Calculated properties

1. AcAg3Sc4O12 (space group Im-3): r²SCAN mean Bader basin volume V_Bader of Ag 14.3 Å3, mean Bader basin volume V_Bader of Sc 8.2 Å3, mean Bader basin volume V_Bader of Ac 19.0 Å3, mean Bader basin volume V_Bader of O 12.4 Å3
2. C₃Ge₃Hf₂V₄ (space group C2/c, monoclinic): r²SCAN mean Bader basin volume V_Bader of Hf 12.5 Å3, mean Bader basin volume V_Bader of V 9.3 Å3, mean Bader basin volume V_Bader of Ge 19.5 Å3, mean Bader basin volume V_Bader of C 11.7 Å3
3. Ba2FeAs2O6 (space group C2/m): r2SCAN+U mean Bader basin volume V_Bader of Ba 24.4 Å3, mean Bader basin volume V_Bader of Fe 9.6 Å3, mean Bader basin volume V_Bader of As 20.9 Å3, mean Bader basin volume V_Bader of O 15.2 Å3
4. MgPd₉Bi₂ intermetallic (space group P4/mmm, tetragonal): r²SCAN mean Bader basin volume V_Bader of Mg 5.5 Å3, mean Bader basin volume V_Bader of Pd 17.3 Å3, mean Bader basin volume V_Bader of Bi 18.4 Å3
5. K2CaCd2O4 (space group C2/m): r²SCAN mean Bader basin volume V_Bader of K 19.9 Å3, mean Bader basin volume V_Bader of Ca 12.1 Å3, mean Bader basin volume V_Bader of Cd 20.8 Å3, mean Bader basin volume V_Bader of O 16.1 Å3
6. BrCaO₂Tl (space group P2₁/m, monoclinic): r²SCAN mean Bader basin volume V_Bader of Tl 20.4 Å3, mean Bader basin volume V_Bader of Ca 13.2 Å3, mean Bader basin volume V_Bader of Br 41.7 Å3, mean Bader basin volume V_Bader of O 16.4 Å3
7. PtC₈H₁₂S₄ (space group P1̄, triclinic): r2SCAN+rVV10 mean Bader basin volume V_Bader of Pt 22.5 Å3, mean Bader basin volume V_Bader of C 10.0 Å3, mean Bader basin volume V_Bader of H 6.3 Å3, mean Bader basin volume V_Bader of S 25.1 Å3
8. Cu₂Fe₃O₂₄P₆Sb (space group P1, triclinic): r2SCAN+U mean Bader basin volume V_Bader of Cu 10.6 Å3, mean Bader basin volume V_Bader of Fe 7.5 Å3, mean Bader basin volume V_Bader of Sb 8.7 Å3, mean Bader basin volume V_Bader of P 2.8 Å3, mean Bader basin volume V_Bader of O 15.1 Å3
9. lithium thallium lanthanum bromide LiTl₂LaBr₆ (space group P2₁/c, monoclinic): r2SCAN+rVV10 mean Bader basin volume V_Bader of Li 4.0 Å3, mean Bader basin volume V_Bader of Tl 31.7 Å3, mean Bader basin volume V_Bader of La 21.3 Å3, mean Bader basin volume V_Bader of Br 38.5 Å3
10. bismuth niobium selenide BiNbSe (space group C2/m, monoclinic): r²SCAN mean Bader basin volume V_Bader of Bi 31.5 Å3, mean Bader basin volume V_Bader of Nb 15.7 Å3, mean Bader basin volume V_Bader of Se 25.0 Å3
11. gadolinium tantalum oxide GdTaO₄ (space group Cmc2₁, orthorhombic): r²SCAN mean Bader basin volume V_Bader of Gd 15.2 Å3, mean Bader basin volume V_Bader of Ta 9.0 Å3, mean Bader basin volume V_Bader of O 13.8 Å3
12. Br₂ClInSr (space group P2₁/m, monoclinic): r2SCAN+rVV10 mean Bader basin volume V_Bader of Sr 19.0 Å3, mean Bader basin volume V_Bader of In 32.9 Å3, mean Bader basin volume V_Bader of Br 38.7 Å3, mean Bader basin volume V_Bader of Cl 32.5 Å3
13. potassium lithium hafnium telluride KLiHfTe₃ (space group P2₁/m, monoclinic): r2SCAN+rVV10 mean Bader basin volume V_Bader of K 22.6 Å3, mean Bader basin volume V_Bader of Li 3.7 Å3, mean Bader basin volume V_Bader of Hf 15.2 Å3, mean Bader basin volume V_Bader of Te 47.7 Å3
14. O₃PRb (space group P2₁/c, monoclinic): r²SCAN mean Bader basin volume V_Bader of Rb 27.0 Å3, mean Bader basin volume V_Bader of P 3.0 Å3, mean Bader basin volume V_Bader of O 17.7 Å3
15. SrAuGa intermetallic (space group Imm2, orthorhombic): r²SCAN mean Bader basin volume V_Bader of Sr 18.9 Å3, mean Bader basin volume V_Bader of Au 30.6 Å3, mean Bader basin volume V_Bader of Ga 22.1 Å3
16. rubidium cerium silver selenide RbCe₂AgSe₄ (space group Cmcm, orthorhombic): r2SCAN+rVV10 mean Bader basin volume V_Bader of Rb 27.4 Å3, mean Bader basin volume V_Bader of Ag 21.4 Å3, mean Bader basin volume V_Bader of Ce 21.5 Å3, mean Bader basin volume V_Bader of Se 36.0 Å3
17. ErPtZn intermetallic (space group Pnma, orthorhombic): r²SCAN mean Bader basin volume V_Bader of Er 15.3 Å3, mean Bader basin volume V_Bader of Pt 26.3 Å3, mean Bader basin volume V_Bader of Zn 14.9 Å3
18. SrMgAuGe2 (space group I-4m2): r²SCAN mean Bader basin volume V_Bader of Sr 19.1 Å3, mean Bader basin volume V_Bader of Mg 6.6 Å3, mean Bader basin volume V_Bader of Au 28.6 Å3, mean Bader basin volume V_Bader of Ge 27.1 Å3
19. verneite (Al₂Ca₃F₁₄Na₂): r²SCAN mean Bader basin volume V_Bader of Na 8.6 Å3, mean Bader basin volume V_Bader of Ca 11.3 Å3, mean Bader basin volume V_Bader of Al 3.0 Å3, mean Bader basin volume V_Bader of F 14.7 Å3
20. LaSc₂Zn₃ intermetallic (space group P4/mmm, tetragonal): r²SCAN mean Bader basin volume V_Bader of La 24.8 Å3, mean Bader basin volume V_Bader of Sc 12.6 Å3, mean Bader basin volume V_Bader of Zn 25.0 Å3
21. NiMn₃Cm₄O₁₂ (space group P1̄, triclinic): r2SCAN+U mean Bader basin volume V_Bader of Ni 8.4 Å3, mean Bader basin volume V_Bader of Mn 7.2 Å3, average QTAIM atomic volume of Cm 16.1 Å3, mean Bader basin volume V_Bader of O 11.5 Å3
22. NaPuO2 (space group C2/c): r2SCAN+U mean Bader basin volume V_Bader of Na 8.7 Å3, mean Bader basin volume V_Bader of Pu 18.7 Å3, mean Bader basin volume V_Bader of O 16.5 Å3
23. C₆H₆KLiO₇ (space group P1̄, triclinic): r2SCAN+rVV10 mean Bader basin volume V_Bader of K 18.9 Å3, mean Bader basin volume V_Bader of Li 3.0 Å3, mean Bader basin volume V_Bader of H 4.5 Å3, mean Bader basin volume V_Bader of C 5.9 Å3, mean Bader basin volume V_Bader of O 16.1 Å3
24. BaMoO4 (space group C2/m): r²SCAN mean Bader basin volume V_Bader of Ba 25.1 Å3, mean Bader basin volume V_Bader of Mo 11.6 Å3, mean Bader basin volume V_Bader of O 18.8 Å3